DFT results

DFT-r2SCAN run on Y3Ga5O12 in Ia-3d finished: mean optical dielectric constant = 3.84 [measured: electronic permittivity 3.72 (garnet)]